Calculations on YKRb2F6 (space group R-3) with r²SCAN yield an enthalpy of formation of -3.57 eV per atom.
With r²SCAN+rVV10, we obtain for Tl4HSCl3 (space group R3m) an enthalpy of formation of -0.88 eV per atom.
With PET-OMAD-S (machine-learned potential), we obtain for WNbTaC3 (space group I4mm) an enthalpy of formation of -0.37 eV per atom.
Calculations on V4B3C2 (space group Cmcm) with PBE yield an enthalpy of formation of -0.66 eV per atom.
With r²SCAN+rVV10, we obtain for CsRbCu2Cl6 (space group P2/c) an enthalpy of formation of -1.45 eV per atom.
With r²SCAN, we obtain for NaCoC2O6 (space group R-3c) an enthalpy of formation of -1.54 eV per atom.
With r²SCAN+D4, we obtain for AsHBr2 (space group P21) an enthalpy of formation of -0.31 eV per atom.
With r²SCAN, we obtain for TlLu(SeO3)2 (space group P-3m1) an enthalpy of formation of -1.61 eV per atom.
Calculations on InBaTeF (space group P4/nmm) with r²SCAN+rVV10 yield an enthalpy of formation of -2.11 eV per atom.
Calculations on 2H-tungsten telluride with r²SCAN+D4 yield an enthalpy of formation of -0.06 eV per atom. Experimentally, WTe2 (Pmn21) has a formation enthalpy of -0.131 eV/atom (single crystal, 298.15 K, fluorine combustion calorimetry).
With r²SCAN+rVV10, we obtain for Ti3Mo3Ge2 (space group R32) an enthalpy of formation of -0.43 eV per atom.
With PET-OMAD-S (machine-learned potential), we obtain for GaAl2P2As (space group I-4m2) an enthalpy of formation of -0.46 eV per atom.
Calculations on UHg2O4 (space group Cmmm) with r²SCAN+rVV10 yield an enthalpy of formation of -1.93 eV per atom.
With r²SCAN+rVV10, we obtain for ZrTe (space group P-6m2) an enthalpy of formation of -1.07 eV per atom.
Calculations on Ga2Ti (space group I41/amd) with r²SCAN+rVV10 yield an enthalpy of formation of -0.51 eV per atom.
Calculations on NiZrGe half-Heusler with PBE yield an enthalpy of formation of -0.80 eV per atom.
Calculations on elpasolite LuNaCs2Br6 (space group Fm-3m) with r²SCAN yield an enthalpy of formation of -2.08 eV per atom.
Calculations on AuCaAs (space group P63/mmc) with r²SCAN+rVV10 yield an enthalpy of formation of -0.98 eV per atom.
Calculations on K2ReI6 (potassium hexaiodorhenate(IV)) (space group P21/c) with r²SCAN+rVV10 yield an enthalpy of formation of -0.80 eV per atom.
With PBEsol, we obtain for LiMgAs (space group F-43m) an enthalpy of formation of -0.74 eV per atom.
With r²SCAN, we obtain for Rh2CaP2 (space group I4/mmm) an enthalpy of formation of -1.06 eV per atom.
Calculations on AlSrGeH (space group P3m1) with r²SCANh yield an enthalpy of formation of -0.62 eV per atom.
With r²SCAN+rVV10, we obtain for NaSi2O5H (space group P21) an enthalpy of formation of -2.56 eV per atom.
Calculations on PtPaGe (space group F-43m) with r²SCAN yield an enthalpy of formation of -0.82 eV per atom.
With r²SCAN+rVV10, we obtain for LiBaF3 (lithium barium fluoride) (space group Pm-3m) an enthalpy of formation of -3.85 eV per atom.
With PBE, we obtain for MoGeSi (space group I4mm) an enthalpy of formation of -0.29 eV per atom.
Calculations on TiLi2N2 (space group P-4m2) with HSE06 yield an enthalpy of formation of -1.00 eV per atom.
With PBEsol, we obtain for SrLiPo3 (space group Cmcm) an enthalpy of formation of -0.82 eV per atom.
With LDA, we obtain for Na7LiS4 (space group P-43m) an enthalpy of formation of -1.24 eV per atom.
With r²SCAN, we obtain for Zr3B4C (space group R-3m) an enthalpy of formation of -1.02 eV per atom.
With r²SCAN+rVV10, we obtain for Fe4Ti3P8 (space group P-3m1) an enthalpy of formation of -0.57 eV per atom.
Calculations on Ba2RbGe2Cl (space group Cmmm) with r²SCAN yield an enthalpy of formation of -1.19 eV per atom.